| Crystal | Space group | Case | Theory | Result |
|---|---|---|---|---|
| monoclinic dysprosium iodate | P2_1/c | F atom occupying an O lattice site (F(O)), 4e site (0.37, 0.66, 0.05), in equilibrium with the decomposition products of the host | r2SCAN with HSE06 band edges | defect formation energy of the +1 charge state for EF at the valence band edge -0.67 eV; defect formation energy of the -1 charge state for EF at the valence band edge 4.62 eV |
| beta-strontium orthosilicate | - | N atom occupying an O lattice site (N(O)), Wyckoff position 4e (0.29, 0.0, 0.57), at the chemical potential limit most favorable to the defect | r2SCAN with HSE06 band edges | defect formation energy of the +3 charge state for EF at the valence band edge -1.77 eV; defect formation energy of the +2 charge state for EF at the valence band edge -1.31 eV; defect formation energy of the 0 charge state for EF at the valence band edge 1.73 eV; defect formation energy of the -1 charge state for EF at the valence band edge 4.71 eV |
| rhombohedral samarium oxyfluoride | - | antisite O on the F sublattice (O(F)), under the most favorable growth conditions for the defect | r2SCAN with HSE06 band edges | defect formation energy of the -1 charge state for EF at the valence band edge 2.36 eV |
| monoclinic Cu2S3SiTeZn | Cm | P atom occupying a Si lattice site (P(Si)), under the most favorable growth conditions for the defect | r2SCAN with HSE06 band edges | defect formation energy of the +1 charge state for EF at the valence band edge 1.63 eV; defect formation energy of the 0 charge state for EF at the valence band edge 2.51 eV; defect formation energy of the -1 charge state for EF at the valence band edge 3.60 eV |
| triclinic CeHf3O8 | P1 | Hf-site vacancy (V(Hf)), lattice site 1a (0.48 0.51 0.95), growth environment most favourable for its incorporation | r2SCAN with HSE06 band edges | defect formation energy of the +3 charge state for EF at the valence band edge 3.85 eV; defect formation energy of the +1 charge state for EF at the valence band edge 4.71 eV; defect formation energy of the 0 charge state for EF at the valence band edge 6.08 eV; defect formation energy of the -1 charge state for EF at the valence band edge 7.62 eV; defect formation energy of the -2 charge state for EF at the valence band edge 9.23 eV; defect formation energy of the -3 charge state for EF at the valence band edge 10.98 eV |
| trigonal Cu2GaO4Sc | P-3m1 | antisite Ga on the Sc sublattice (Ga(Sc)), under the most favorable growth conditions for the defect | r2SCAN with HSE06 band edges | defect formation energy of the +1 charge state for EF at the valence band edge -0.24 eV; defect formation energy of the 0 charge state for EF at the valence band edge -0.10 eV |
| KAgHfTe2Se | P21/m | Ag vacancy, in the growth that favours it most | r2SCAN+rVV10 with HSE06 band edges | defect formation energy of the +1 charge state for EF at the valence band edge 0.53 eV; defect formation energy of the 0 charge state for EF at the valence band edge 0.29 eV; defect formation energy of the -1 charge state for EF at the valence band edge 0.32 eV |
| sinnerite (As4Cu6S9) | - | N atom occupying a S lattice site (N(S)), lattice site 1a (0.25 0.49 1.01), growth environment most favourable for its incorporation | r2SCAN with HSE06 band edges | defect formation energy of the 0 charge state for EF at the valence band edge 2.42 eV; defect formation energy of the -1 charge state for EF at the valence band edge 2.45 eV |